First-principles data

According to LDA, Hf1 O8 V2 W1 in Cmmm, no. 65 has a unit cell volume of 254.0 Å³, a number of atoms in the cell of 24 and a volume per atom of 10.58 Å³.
According to r2SCAN+rVV10, Au1 Cs2 Cu1 S2 in C2/m, no. 12 has a unit cell volume (Z = 2) of 374.6 Å³ and a volume per atom of 31.22 Å³.
According to r²SCAN, Be1 Fe1 S2 in R3m, no. 160 has a unit cell volume (hexagonal axes) of 198.6 Å³ and a number of atoms in the cell of 12.
According to r²SCAN, ordered RuSb₁.₅As₀.₅ in Pm, no. 6 has a conventional cell volume (6 atoms) of 122.2 Å³ and a volume per atom of 20.36 Å³.
At the PET-MAD-S 1.6 (machine-learned potential) level, Al1 Ga3 In4 N8 in P4̄, no. 81 shows a unit cell volume of 211.2 Å³, a number of atoms in the cell of 16 and a volume per atom of 13.20 Å³.
At the PBE level, Al1 As1 In1 P1 in Pmm2, no. 25 shows a unit cell volume of 99.34 Å³, a number of atoms in the cell of 4 and a volume per atom of 24.84 Å³.
At the SevenNet-0 (machine-learned potential) level, Nb1 O1 Te1 in Cmmm, no. 65 shows a unit-cell volume (Z = 4) of 225.6 Å³.
According to AM05, Ag3 Al2 La1 in Cmmm, no. 65 has a volume of the unit cell (Z = 2) of 235.1 Å³.
At the PBEsol level, C1 Si7 in R3m, no. 160 shows a volume of the conventional unit cell (hexagonal axes, Z = 3) of 420.5 Å³.
At the vdW-DF-cx level, half-Heusler MnPtSb shows a volume of the unit cell (12 atoms) of 237.6 Å³.
According to PBE, B3 Co1 Ni1 Rh5 in Cm, no. 8 has a volume of the conventional unit cell (40 atoms) of 443.6 Å³.
According to PBEsol, C1 Mn1 Nb3 in Cmcm, no. 63 has a unit cell volume (20 atoms) of 277.8 Å³.
According to r2SCAN+D3(BJ), mercuric bromide in P3̄m1, no. 164 has a cell volume V of 89.21 Å³, a number of formula units Z of 1 and a volume per atom of 29.74 Å³.
According to PBEsol, Ni1 Pr1 Si1 in P4/nmm, no. 129 has a unit cell volume (6 atoms) of 106.9 Å³ and a volume per atom of 17.82 Å³.
According to r²SCAN, Y3AgN in Pnma has a volume of the conventional unit cell of 433.0 Å³ and a number of formula units Z of 4.
At the r2SCANh level, Y12O12(CN2)4TeSe in P2/m shows a unit cell volume of 569.6 Å³ and a number of formula units Z of 1.